{"formula": "Pd2ZrIn", "sg": "Fm-3m", "xc": "PET-OMat (a learned potential that was trained on PBE), at its own relaxed structure and not DFT's", "unit cell volume (Z = 4) [Å³]": 290.7}
{"formula": "orthorhombic Ti₄Mn₅NiSi₂", "sg": "Amm2", "xc": "r²SCAN", "unit cell volume (Z = 2) [Å³]": 324.7}
{"formula": "Hf4In5Al", "sg": "P4/m", "xc": "r²SCAN", "unit cell volume [Å³]": 209.6, "number of formula units Z": 1}
{"formula": "CeNI", "sg": "P4/nmm", "xc": "r2SCAN+D3(BJ)", "unit cell volume [Å³]": 147.3, "number of atoms in the cell": 6, "volume per atom [Å³]": 24.55}
{"formula": "tetragonal Ni₈Zn", "sg": "I4/mmm", "xc": "r²SCAN", "unit cell volume (Z = 2) [Å³]": 192.8}
{"formula": "BaTiO3", "sg": "R-3", "xc": "SCAN+rVV10", "unit cell volume (hexagonal axes) [Å³]": 427.1, "number of atoms in the cell": 30, "volume per atom [Å³]": 14.24}
{"formula": "monoclinic Hg₂Au₄SeS₃", "sg": "P2₁", "xc": "r2SCAN+rVV10", "unit cell volume (20 atoms) [Å³]": 457.2}
{"formula": "NiPd", "sg": "P-6m2", "xc": "EAM (force field)", "unit cell volume (2 atoms) [Å³]": 26.53, "volume per atom [Å³]": 13.27}
{"formula": "tetragonal Sr₂RuNbO₆", "sg": "I4/m", "xc": "MACE-MPA-0 (machine-learned potential)", "unit cell volume (Z = 2) [Å³]": 261.4}
{"formula": "hexagonal Mg₃CdTe₄", "sg": "P6₃/mmc", "xc": "r2SCAN+rVV10", "unit cell volume [Å³]": 425.0, "number of formula units Z": 2}
{"formula": "tetragonal ZnMoO₄ (zinc molybdate)", "sg": "I4₁/a", "xc": "LDA", "remark": "doubtful: it relaxed to a cell whose proportions differ from the given one's by over 8%", "unit cell volume [Å³]": 247.3, "number of atoms in the cell": 24}
{"formula": "orthorhombic NiSi (nickel monosilicide)", "sg": "Pmmn", "xc": "PBEsol", "unit cell volume (Z = 2) [Å³]": 45.20}